Calculated properties

formula; theory; remark; result
amorphous (SnO2)0.69(ZnO)0.31; r2SCAN+rVV10; "a learned potential made the glass; this method failed its lab check; its conductivities tend to be low"; Allen-Feldman thermal conductivity (600 K) 0.916 W/(m K)
amorphous Ga17Sb27Te50Se6 (at.%); r2SCAN+rVV10; "a learned potential made the glass; this method failed its lab check; its conductivities tend to be low"; "Allen-Feldman thermal conductivity (100 K) 0.139 W/(m K); Allen-Feldman thermal conductivity (150 K) 0.145 W/(m K); Allen-Feldman thermal conductivity (200 K) 0.147 W/(m K); Allen-Feldman thermal conductivity (250 K) 0.148 W/(m K); Allen-Feldman thermal conductivity (400 K) 0.149 W/(m K); Allen-Feldman thermal conductivity (500 K) 0.149 W/(m K)"
amorphous (Ga2O3)0.429(SnO2)0.571; r2SCAN+rVV10; "a learned potential made the glass; this method failed its lab check; its conductivities tend to be low"; "Allen-Feldman thermal conductivity (100 K) 0.455 W/(m K); Allen-Feldman thermal conductivity (150 K) 0.614 W/(m K); Allen-Feldman thermal conductivity (200 K) 0.722 W/(m K); Allen-Feldman thermal conductivity (250 K) 0.798 W/(m K); Allen-Feldman thermal conductivity (400 K) 0.918 W/(m K); Allen-Feldman thermal conductivity (500 K) 0.954 W/(m K)"
amorphous Sb36Te42Se22 (at.%); r2SCAN+rVV10; "a learned potential made the glass; this method failed its lab check; its conductivities tend to be low"; Allen-Feldman thermal conductivity (600 K) 0.166 W/(m K)